First-principles data

MnF2 (space group Pmn2_1, #31) by r2SCAN+U -> total magnetic moment 0.00 μB/formula unit
La4Sn (space group I4/m, #87) by r2SCAN+rVV10 -> net magnetic moment 0.00 μB per formula unit
H2Si3CO5 (space group Fmm2, #42) by r2SCAN+rVV10 -> total spin moment 0.00 μB/formula unit
IrCo3 (space group Pmm2, #25) by r2SCAN meta-GGA -> magnetic moment 6.10 μB per formula unit
Hf3ZrC4 (space group Pm-3m) by r2SCAN+rVV10 -> total spin moment 0.00 μB/formula unit
CaPbTi2O6 (space group Pc) by r2SCAN+rVV10 -> magnetic moment 0.00 μB/formula unit
Tl2AsSe (space group P4/mmm, #123) by r2SCAN meta-GGA -> magnetic moment 0.00 μB per formula unit
Cs5PtAu3 (space group Cmcm, #63) by r2SCAN meta-GGA -> total spin moment per formula unit 0.00 μB
HgGa2O4 (space group Fd-3m, #227) by r2SCAN+rVV10 -> net magnetic moment 0.00 μB per formula unit
Pd2PtAu (space group R3m, #160) by r2SCAN meta-GGA -> magnetic moment 0.86 μB/formula unit
Ca7Zr8Ge(BO3)16 (space group R3) by PBE0 -> magnetic moment 0.00 μB/formula unit
Bi2InAlS5 (space group P3m1, #156) by optB86b-vdW -> magnetic moment 0.00 μB per formula unit
PtCuO4 (space group I41md) by DFT (PBEsol) -> magnetic moment 0.55 μB/formula unit
YNi3 (space group Pm-3m, #221) by r2SCAN meta-GGA -> total magnetic moment 0.42 μB/formula unit
KMn2F7 (space group Cmmm, #65) by r2SCAN meta-GGA (remark: another spin order may be lower) -> net magnetic moment per f.u. 8.0 Bohr magnetons
ThSn2N (space group Cmcm) by r2SCAN+rVV10 -> net moment per formula unit 0.00 μB